MgZn4S3Se2 (No. 160) by PET-MAD-S 1.6+D3(BJ) (machine-learned potential) → cell volume V (hexagonal axes) 633.2 Å³, number of formula units Z 3